First-principles data

Ir4Si3 [I-43d] by DFT (r2SCAN) => magnetic moment 0.00 μB per formula unit
Ba2BiVO6 [Cmc21] by DFT (r2SCAN) => total magnetic moment per formula unit 0.00 μB
FeRe2O8 [Pmn2_1] by r2SCAN+U => magnetic moment 0.00 μB per formula unit
RbTlFeCl5 [C2/c] by r2SCAN+U+rVV10 => net moment 0.00 μB/formula unit